Pd2AuIn2 (No. 36)
functional: r²SCAN
shear modulus: 29.0 GPa
Young's modulus of elasticity: 80.4 GPa
Poisson's ratio ν: 0.39
calculated density: 11.7 g/cm3
bulk modulus of elasticity: 118 GPa
universal elastic anisotropy (A_U): 0.68

WIr in contact with gallium nitride (10-10)
functional: r²SCAN
interfacial energy: 2.30 J/m^2

Mo4Cr (P-1)
functional: r²SCAN
calculated E_gap: 0.00 eV

NaLiReF6 (No. 163)
functional: r²SCAN
magnetization: 0.30 T

Ca2MnTiO6 (No. 14), temp. 300 K
functional: r2SCAN+U
upper cut-off frequency enclosing 50% of the integrated spectral thermal conductivity κ(ω) for 100 nm grains: 115 cm^-1
upper cut-off frequency enclosing 90% of the integrated spectral thermal conductivity κ(ω) for 100 nm grains: 348 cm^-1

Rb3Hg4F12 (No. 204)
functional: r²SCAN
stiffness coefficient c11: 90.0 GPa
stiffness coefficient c12: 41.4 GPa
stiffness coefficient c44: 13.4 GPa

amorphous (La2O3)0.681(SiO2)0.319
functional: r²SCAN
remark: a learned potential made the glass
static relative permittivity: 22.121

HfTiPd2Cu2Al2 (No. 115)
functional: r²SCAN
shear modulus: 46.4 GPa
Young's modulus of elasticity: 127 GPa
Poisson's ratio ν: 0.37
calculated density: 8.65 g/cm3
bulk modulus of elasticity: 160 GPa
universal elastic anisotropy (A_U): 2.3

C4H8Cl4N3O2P3 (No. 9)
functional: r2SCAN+rVV10
energy separation between the two highest valence bands: 0.00 eV

Co4Ga3Ge (No. 123), +0.5% [110] uniaxial strain
functional: HSE06
remark: doubtful
energy difference ΔE with respect to the unstrained lattice: 0.179 meV/atom
applied uniaxial stress (σ > 0 for tension): 0.924 GPa

Sm3AgSiS7 (No. 173), temp. 600 K
functional: r²SCAN
κ-weighted median phonon group velocity for transport along the least conductive direction: 1.8 km/s
median lifetime of phonons carrying heat along the worst-conducting direction: 6.6 ps

La4BiPTe2 (No. 10)
functional: r2SCAN+rVV10
ρλ along the worst axis: 31.6 ×10⁻¹⁶ Ω m²

Hg2MgSTe2 (No. 119), (110) biaxial strain, ε_∥ = +1%, ε_⊥ = 0
functional: B3PW91
calculated direct gap E_g,dir: 1.210 eV

BaAlGeF (No. 129)
functional: r²SCAN
ε_2 at 0.5 eV excluding the intraband (Drude) term: 0.29
ε_2 at 0.75 eV excluding the intraband (Drude) term: 4.8
ε_2 at 1 eV excluding the intraband (Drude) term: 1.6
ε_2 at 1.25 eV excluding the intraband (Drude) term: 1.8
ε_2 at 1.5 eV excluding the intraband (Drude) term: 1.4
ε_2 at 2 eV excluding the intraband (Drude) term: 1.9

RbTl2IF2 (P21/m)
functional: r2SCAN+rVV10
m*_DOS (electrons): 2.0 m_0
CB effective density of states at 300 K: 7e+19 per cm³
energy distance from the lowest conduction band to the next: 0.08 eV
hole effective mass: 0.97 m_0
hole density-of-states effective mass: 1.1 m_0
N_v at 300 K: 3e+19 per cm³

Sr4CoFeO8 (No. 65)
functional: r2SCAN+U
enthalpy of formation: -2.40 eV atom⁻¹

RhTeCl (No. 12)
functional: r2SCAN+rVV10
size of the Cl NMR quadrupolar coupling C_Q: 8.12 MHz
highest zero-field quadrupole resonance frequency of the Cl nuclei: 4.30 MHz

Li2ZnGeO4 (No. 31)
functional: r²SCAN
E above hull: 0.0 meV/atom
crystal binding energy relative to isolated atoms: 4.53 eV atom⁻¹
calculated density: 4.19 g/cm3

CsK2HgCl5 (No. 71)
functional: r2SCAN+rVV10
calculated E_g^dir (with SOC): 2.74 eV

ZrTa5C2 (No. 6)
functional: r²SCAN
cell volume per atom: 15.5 Å^3/atom

Rb2AgAlI6 (No. 225)
functional: PBEsol
lowest zone-centre optic mode frequency (negative when imaginary): -33.95 cm^-1

K3Y2NpTe6 (No. 12)
functional: r2SCAN+rVV10 shifted to the HSE06 gap
calculated absorption onset relative to the band gap: 0.64 eV
linear absorption coefficient (direct transitions, 589 nm): 0.00 per μm
limiting efficiency of a 0.5-micrometre-thick solar cell based on the direct absorption spectrum: 11.6 %

Zr3Cu4Ge2 (No. 189)
functional: LDA
cell volume per atom: 15.1 Å^3/atom

NaVP2S6 (No. 43)
functional: HSE06
calculated smallest direct gap: 2.43 eV